First-principles data

formula & space group & theory & computed least direct gap by G0W0 with spin-orbit coupling [eV] & computed excess of the least direct gap over the band gap by G0W0 with spin-orbit coupling [eV] \\
\hline
orthorhombic Cs3AgAl4O8 & Cmcm & G0W0 from r2SCAN (with r2SCAN's spin-orbit coupling added) & 4.54 & 0.01 \\
tetragonal CsIn2SbSe2 & P-4m2 & G0W0 from r2SCAN (with r2SCAN's spin-orbit coupling added) & 1.00 & 0.00 \\
CsK2YNb2O8 & P-3 & G0W0 from r2SCAN (with r2SCAN's spin-orbit coupling added) & 6.95 & 0.05 \\
K4UO2(PO4)2 & P42/nmc & G0W0 from r2SCAN (with r2SCAN's spin-orbit coupling added) & 6.25 & 0.00 \\
tetragonal BaZrO2Te & P4mm & G0W0 from r2SCAN (with r2SCAN's spin-orbit coupling added) & 3.18 & 1.33 \\
spinel ZnIn2S4 & - & G0W0 from r2SCAN (with r2SCAN's spin-orbit coupling added) & 2.71 & 0.12 \\